{"formula": "CaMn₂GeN₄", "sg": "Pc", "xc": "DFT-r2SCAN", "remark": "the magnetic order is undecided", "largest site-resolved magnetic moment [μB]": 3.76, "saturation magnetization [T]": 0.19, "unsigned degree of spin polarisation at EF [%]": 60, "magnetic energy difference ΔE = E_other − EFM (lowest-energy other order) [meV per magnetic atom]": -115}